r2SCAN, harmonic predicts that K2Y4Cu4Se9 (C2/m) has a ratio of upper to lower edge energy of the lowest-energy phonon gap with the r2SCAN meta-GGA (taken as 1 if gapless) of 1, a zero-point vibrational energy (ZPVE) from the r2SCAN meta-GGA of 24.2 meV/atom and a S_vib(298 K, r2SCAN) of 743 J/(mol K).
PBEsol+DMFT predicts that ZrRuPdSi2 (I-4m2) has an electronic specific heat coefficient Cel/T of 5.400 mJ/(mol K²).
r2SCAN gives Be2SeTe (I-42d) a lowest zone-center optical phonon frequency (negative if imaginary) of 116.7 cm^-1, a directionally averaged linear coefficient of thermal expansion (CTE) at 300 K of 7.373 ppm/°C, a macroscopic Grüneisen parameter at 300 K of 0.895, a Cp at 300 K of 81.88 J/(mol K) and an entropy (298.15 K) of 95.92 J/(mol K).
r2SCAN+rVV10 gives melt-quenched amorphous HfLaOx (Hf:La = 93:7) (remark: a learned potential made the glass) a phonon contribution to the entropy at 300 K of 2.50 k_B per atom and a zero-point energy (ZPE) of 66.3 meV/atom.
r2SCAN predicts that a-Fe–B–C (73 at.% Fe, 22 at.% B and 5 at.% C) (remark: a learned potential made the glass) has a phonon contribution to the entropy at 300 K of 2.81 k_B per atom and a zero-point energy (ZPE) of 52.8 meV/atom.
r2SCAN gives PdSn4 a volume change vs. the unreacted elements of -3.63 %, a formation enthalpy ΔHf of -121.0 kJ/mol, a ΔE vs. competing phases of 0.305 kJ/mol, a Young's modulus (Y) of 69.3 GPa, a bulk modulus of 65 GPa and a shear modulus of 26 GPa.
PBEsol+DMFT gives TiIrP (P-62m) an electronic specific heat coefficient Cel/T of 7.116 mJ/(mol K²).
r2SCAN gives Sc2TiZn (P4/mmm) an E_above_hull of 68 meV/atom, a crystal binding energy relative to isolated atoms of 3.71 eV per atom, a total DOS at the Fermi energy of 0.58 per eV per atom, an unrenormalized Sommerfeld coefficient γ0 of 5.48 mJ/(mol K²) and a theoretical density of 4.23 g cm⁻³.
PBEsol+DMFT gives the (110) surface of Co2Pt (I4/mmm) (9.3 Å film) an electronic specific heat coefficient Cel/T of 64.26 mJ/(mol K²).
r2SCAN gives BaMg2PtAg (I4mm) an E_above_hull of 45 meV/atom, a crystal binding energy relative to isolated atoms of 3.32 eV per atom, a total DOS at the Fermi energy of 0.44 per eV per atom, an unrenormalized Sommerfeld coefficient γ0 of 5.20 mJ/(mol K²), a theoretical density of 6.62 g cm⁻³ and a formation energy per atom including spin-orbit coupling of -0.499 eV per atom.
r2SCAN+rVV10 predicts that melt-quenched amorphous Ge–Si–Te–S (5 at.% Ge, 15 at.% Si, 45 at.% Te and 35 at.% S) (remark: a learned potential made the glass; the alloy has partly unmixed) has a phonon contribution to the entropy at 300 K of 4.62 k_B per atom and a zero-point energy (ZPE) of 36.2 meV/atom.
PET-OMAD-S (machine-learned potential) predicts that HfZrGe2 (P4/mmm) has a lowest zone-center optical phonon frequency (negative if imaginary) of 76.03 cm^-1, a directionally averaged linear coefficient of thermal expansion (CTE) at 300 K of 9.050 ppm/°C, a basal-plane linear expansion coefficient α⊥ at 300 K of 9.020 ppm/°C, a CTE ∥ c at 300 K of 9.111 ppm/°C, a macroscopic Grüneisen parameter at 300 K of 1.576 and a Cp at 300 K of 95.24 J/(mol K).